DFT results

Q: What does WC give for A15 trivanadium silicide?
A: The DOS within ~0.2 eV of EF is 1.557 states/eV per atom.

Task: estimate the HSE06 result for the (010) surface of Au5Sn2Sb2 [C2/m] (6.7 Å film).
Answer: DOS within ~0.2 eV of EF 0.385 states/eV per atom

Task: estimate the r²SCAN result for tetragonal dinickel boride [#140] (external pressure of 1.5 GPa).
Answer: DOS within ~0.2 eV of EF 0.576 states/eV per atom

Q: What does mTASK give for SnSiTe3 [P-31m] (-1.5% biaxial strain in the (0001) plane)?
A: The DOS within ~0.2 eV of EF is 0.327 states/eV per atom.

Task: estimate the r²SCAN result for tetragonal Co2CaSiSb [#107].
Answer: DOS within ~0.2 eV of EF 0.538 states/eV per atom

Task: estimate the PBEsol result for orthorhombic Co2CrB4 [#71].
Answer: DOS within ~0.2 eV of EF 0.393 states/eV per atom, Hill shear modulus 186.8 GPa, Young's modulus (Voigt–Reuss–Hill average) 469.4 GPa, Poisson's ratio from the Hill-averaged bulk and shear moduli 0.256, polycrystalline longitudinal sound velocity 9.174 km s⁻¹ and shear sound speed (polycrystalline) 5.251 km s⁻¹

Q: What does LDA give for trigonal CuPd2Pt3 [#164] (external pressure of 9 GPa)?
A: The DOS within ~0.2 eV of EF is 1.403 states/eV per atom.

Q: What does r2SCAN+rVV10 give for Hg4Se3Te [R-3m] (remark: doubtful)?
A: The DOS within ~0.2 eV of EF is 0.433 states/eV per atom.

Task: estimate the r2SCAN+SOC result for the (001) surface of ScGe2 [Cmcm] (7.6 Å film).
Answer: DOS within ~0.2 eV of EF 0.498 states/eV per atom

Task: estimate the r²SCAN result for cubic GaMn [#221].
Answer: DOS within ~0.2 eV of EF 0.538 states/eV per atom, Fermi-surface average of vF 4.979 10⁵ m/s, spin polarization P close to the Fermi level -55.94 % and highest spin moment of any atom 3.587 Bohr magnetons

Task: estimate the rVV10 result for B19 PtV.
Answer: DOS within ~0.2 eV of EF 1.063 states/eV per atom and Fermi-surface average of vF 2.990 10⁵ m/s

Task: estimate the HSE12 result for TiTe2 [R-3m].
Answer: DOS within ~0.2 eV of EF 0.244 states/eV per atom and Fermi-surface average of vF 5.012 10⁵ m/s